DFT results

[OFR2] Sc₂PBi in #194, +0.5% biaxial strain parallel to (112̄0): density of states within about 0.2 eV of the Fermi level = 0.490 states/eV per atom, energy relative to the unstrained cell = 0.463 meV/atom, mean in-plane stress, positive in tension = 0.582 GPa
[rSCAN] Ba₂AgAu₄Bi₃ in #115: density of states within about 0.2 eV of the Fermi level = 0.300 states/eV per atom
[PBEsol] SrNi₅P₂ (010) in #71, 12.9 Å thin film: density of states within about 0.2 eV of the Fermi level = 0.734 states/eV per atom
[PBEsol] Mn₅W₄ in #164: density of states within about 0.2 eV of the Fermi level = 1.112 states/eV per atom, spin polarisation near the Fermi level = -1.96 %, largest spin moment on one atom = 1.043 μB
[LDA (VWN)] Fe₅Ir in #12: density of states within about 0.2 eV of the Fermi level = 0.983 states/eV per atom, spin polarisation near the Fermi level = 8.28 %, largest spin moment on one atom = 2.439 μB
[AM05] Pd₄InSn₂Sb in #25: density of states within about 0.2 eV of the Fermi level = 0.403 states/eV per atom
[vdW-DF3-opt2] Sr₃Ga₂SnSi in #44: density of states within about 0.2 eV of the Fermi level = 0.309 states/eV per atom
[r2SCAN] CoNiCu₂ in #160: density of states within about 0.2 eV of the Fermi level = 0.665 states/eV per atom, mean Fermi velocity = 4.233 10⁵ m/s, spin polarisation near the Fermi level = -57.26 %, largest spin moment on one atom = 1.965 μB